Task: estimate the r2SCAN meta-GGA result for NiScS2 (P3m1).
Answer: hyperbolic bandwidth 0.10 eV and mean imaginary part of the interband dielectric function from 800 to 2500 nm 5.1

Q: What does r2SCAN+rVV10 and HSE06 give for Rb2PuO2Cl4 (C2/m)?
A: The frequency of the strongest IR mode is 947 1/cm, the absolute infrared intensity of the most intense band is 532 km/mol, the infrared intensity sum is 1270 km/mol and the frequency of the highest polar LO mode is 971 1/cm.